Calculated properties

When the (10-1) surface of DyP5 (P21/m) (ending in P over DyP2) is calculated with r²SCAN, the surface energy is 0.8 J/m².